matlockite-type bismuth oxychloride, N incorporated on the O sublattice (N_O) | r²SCAN+rVV10 with HSE06 band edges | emission linewidth at 300 K for electron capture by the 0 charge state 0.47 eV
actinium aluminum plutonium oxide AcAlPuO6 in #149 | r²SCAN+U | volume magnetization μ0M 0.18 T
ZnCdSe (Zn fraction 0.8125)/germanium heterostructure, strained to Ge (110) | HSE06+SOC (remark: this method failed a lab check: barrier for electrons) | CBO (Ge relative to Zn0.8125Cd0.1875Se) 0.076 eV
Ti-Pd compound Ti3Pd5 in #123, neutral Ti vacancy (V_Ti), Wyckoff position 2h (0.5, 0.5, 0.36), in the Ti-rich limit | r²SCAN | unrelaxed E_form 2.70 eV
Y4In2O in P21/m, -1% biaxial strain in the (001) plane | PBEsol | DOS near EF (about ±0.4 eV) 0.722 states/eV per atom | elastic strain energy 1.515 meV atom⁻¹ | mean in-plane normal stress in the tension-positive convention -0.891 GPa
ScMgZn in P-62m | r²SCAN | CIELAB lightness 83 | a* (CIELAB colour) -1 | color parameter b* 9 | C*ab 9
Pt2In3, (0001) film, about 11 Å thick | optB88-vdW | DOS near EF (about ±0.2 eV) 0.358 states/eV per atom
cesium silver mercury chloride Cs3Ag2HgCl9 in #164 | r²SCAN+rVV10 | average partial charge on cesium by Bader partitioning 0.88 e | average partial charge on silver by Bader partitioning 0.82 e | average partial charge on mercury by Bader partitioning 0.95 e | average partial charge on chlorine by Bader partitioning -0.58 e
Ge2SeS3 in #8 | r²SCAN+rVV10 | mean phonon frequency ⟨ω⟩ for Ge atoms 206 cm⁻¹ | mean phonon frequency ⟨ω⟩ for Se atoms 140 cm⁻¹ | mean phonon frequency ⟨ω⟩ for S atoms 245 cm⁻¹
PbMgF6 in R-3 | r²SCAN | hull distance 0.0 meV atom⁻¹ | cohesive energy of the solid 3.98 eV/atom | mass per unit volume 5.22 g/cm³ | ΔEf with SOC -2.721 eV/atom
TiO2 in I-42d | r²SCANh | calculated band gap Eg 4.90 eV; vs measured: TiO2 (phase not stated): band gap = 3.0 eV (298 K)
barium phosphide BaP15 in #2, temp. 600 K | r²SCAN+rVV10 | median speed of heat-carrying phonons along the highest-κ direction 2.6 km/s | median lifetime of heat-carrying phonons along the direction of highest thermal conductivity 3.9 ps
Ru-In-Sn compound RuInSn2 in #63 | r²SCAN | D(EF) with spin-orbit interaction 0.44 per eV per atom
C24H28N2O6 in P-1 | r²SCAN+rVV10 | elastic stiffness constant C44 9.3 GPa | elastic stiffness constant C55 3.6 GPa | elastic stiffness constant C66 4.7 GPa | elastic stiffness constant C14 0.6 GPa | elastic stiffness constant C15 0.9 GPa | elastic stiffness constant C16 -0.9 GPa
strontium palladium gold silicide SrPdAuSi2 in #119 | r²SCAN | D(EF) with spin-orbit interaction 0.41 per eV per atom
indium tin oxide In4Sn3O12 in #1 | r²SCAN (remark: without LO-TO splitting) | highest Γ-point phonon frequency 714 cm⁻¹
scandium indium selenide ScInSe3 in #13 | r²SCAN+rVV10 | mass per unit volume 5.30 g/cm³ | E_hull (compound itself excluded from the hull) 18 meV atom⁻¹ | cohesive energy of the solid 4.30 eV/atom
hafnium rhodium silicide Hf2RhSi2 in #127 | r²SCAN | unscreened Drude plasma energy 2.37 eV | lowest bare plasma energy over all polarisations 1.66 eV | position of the lowest plasmon resonance 19.69 eV | solar absorptivity of the opaque material 50 % | visible light transmission (VLT) through a 10 nm film 21 % | hyperbolic window width 0.03 eV
monoclinic molybdenum dioxide (10-1) deposited on aluminum arsenide (110) | r²SCAN+rVV10 | smallest cross-interface atomic separation 1.76 Å | dipole-induced potential shift at the interface -0.27 eV
nickel tungstate (120)/lithium cobalt oxide (0001) interface | r²SCAN+rVV10 with HSE06 band edges | VBO (NiWO4 relative to LiCoO2) -1.26 eV | CBO (NiWO4 relative to LiCoO2) -1.62 eV
amorphous Ge27S50Te23 | r²SCAN+rVV10 (remark: a learned potential made the glass) | dens. 3.51 g/cm³
magnesium titanium nitride Mg4TiN4 in #2, Li incorporated on the Mg sublattice (Li_Mg), Wyckoff position 2i (0.24, 0.98, 0.09) | r²SCAN with HSE06 band edges (remark: further charges may be stable) | no. of unpaired electrons for defect charge 0 1 | no. of unpaired electrons for defect charge -1 0.00
lanthanum fluorosulfide (001) deposited on lithium orthotantalate (010) | r²SCAN+rVV10 | interfacial work of separation 0.537 J/m2 | smallest cross-interface atomic separation 2.25 Å | dipole-induced potential shift at the interface 0.544 eV
CuMg2InS4 in I-42m, at 300 K | r²SCAN | 3rd-order/2nd-order force ratio in percent for thermal displacements with classical statistics 21 | percentage contribution of four-phonon processes to the scattering of heat-carrying phonons 16 | percentage contribution of tunneling to thermal conductivity 2